{"compound": "Ba31O31HBr", "space_group": "No. 5", "method": "r²SCAN", "total spin moment [μB/formula unit]": 0.00}
{"compound": "AlAgMn6C2", "space_group": "No. 123", "method": "PBE", "remark": "another spin order may be lower", "net moment per formula unit [μB]": 10.88}
{"compound": "BiSb2As", "space_group": "No. 160", "method": "r²SCAN+rVV10", "magnetic moment per formula unit [μB]": 0.00}
{"compound": "Sr3B2S6", "space_group": "No. 15", "method": "r²SCANh", "magnetic moment [μB per formula unit]": 0.00}
{"compound": "CdAg3Na8", "space_group": "No. 89", "method": "PBEsol", "net moment per formula unit [μB]": 0.00}
{"compound": "1:2 ordered perovskite barium nickel niobate", "method": "PBE+U", "remark": "other calculations of this phase find no net moment", "magnetic moment [μB/formula unit]": 2.00}
{"compound": "W4O11Te2", "space_group": "I4/mmm", "method": "r²SCAN", "M_tot [μB per formula unit]": 0.00}
{"compound": "LiAlSn2(BO3)4", "space_group": "R-3", "method": "r²SCAN", "magnetic moment [μB per formula unit]": 0.00}
{"compound": "SnGa2ZnN4", "space_group": "No. 111", "method": "r²SCAN", "total magnetic moment [μB/formula unit]": 0.00}
{"compound": "GeTe", "space_group": "R-3m", "method": "r²SCAN+rVV10", "total spin moment [μB per formula unit]": 0.00}
{"compound": "RuLaSr2O6", "space_group": "No. 148", "method": "LAK", "remark": "other calculations of this phase find no net moment", "magnetic moment [μB/formula unit]": 3.0}
{"compound": "ZnBa2TeO6", "space_group": "No. 225", "method": "HSE06", "net moment per formula unit [μB]": 0.00}
{"compound": "shandite-type Sn2Rh3S2", "method": "r²SCAN", "total magnetic moment per formula unit [μB]": 0.54}
{"compound": "NiLuGe", "space_group": "No. 62", "method": "r²SCAN", "net moment per formula unit [μB]": 0.00}
{"compound": "C14 ZrAl2", "space_group": "P63/mmc", "method": "PBEsol", "total spin moment [μB/formula unit]": 0.00}
{"compound": "Co4BaRa3O12", "space_group": "No. 25", "method": "r²SCAN", "remark": "the magnetic order is undecided", "net moment per formula unit [μB]": 4.0}